First-principles data

## LaMg4Pd2 (P4_2/mnm)
DFT (r2SCAN) results
energy above hull (E_hull): 7 meV per atom
cohesive energy Ec: 3.24 eV per atom
total DOS at the Fermi energy: 0.50 per eV per atom
bare Sommerfeld coefficient: 8.26 mJ/(mol K²)
D_calc: 4.99 g/cc

## Sr2Ru5B4 (Fmmm)
DFT (r2SCAN) results
energy above hull (E_hull): 94 meV per atom
cohesive energy Ec: 5.71 eV per atom
total DOS at the Fermi energy: 0.55 per eV per atom
bare Sommerfeld coefficient: 14.3 mJ/(mol K²)
D_calc: 7.55 g/cc

## La2Ga3Ge2 (C2/m)
DFT (r2SCAN) results
energy above hull (E_hull): 58 meV per atom
cohesive energy Ec: 4.14 eV per atom
total DOS at the Fermi energy: 0.36 per eV per atom
bare Sommerfeld coefficient: 5.88 mJ/(mol K²)
D_calc: 6.53 g/cc

## TiNi7 (Fm-3m)
DFT (r2SCAN) results
energy above hull (E_hull): 79 meV per atom
cohesive energy Ec: 4.81 eV per atom
total DOS at the Fermi energy: 1.06 per eV per atom
bare Sommerfeld coefficient: 20.08 mJ/(mol K²)
D_calc: 8.67 g/cc